First-principles data

compound, symmetry, method, remark, result
PtSeS on PtSTe, -, r2SCAN+rVV10, -, interlayer binding energy per unit area 15.69 meV Å⁻²; interfacial distance 3.506 Å; interlayer dipole step 0.41 eV
amorphous Se0.67Ga0.24Sb0.09, -, r2SCAN+rVV10, a learned potential made the glass, density 4.79 g cm⁻³
orthorhombic Mg2AgIn, Pmm2, DFT-r2SCAN, -, nearest-neighbour Mg–Ag distance 2.98 Å; nearest-neighbour Mg–In distance 2.99 Å
SrGa6Al6O19, P63/mmc, DFT-HSE06, -, calculated direct gap E_g^dir 4.96 eV; calculated electronic band gap E_g with SOC included 4.96 eV